DFT results

With r2SCAN+rVV10, we obtain for CuSi8As8S7 in P1 a unit cell volume (24 atoms) of 530.4 Å³. With SevenNet-l3i5 (machine-learned potential), we obtain for copper indium gallium oxide (Cu2InGaO4) in P-3m1 a unit cell volume (8 atoms) of 101.9 Å³.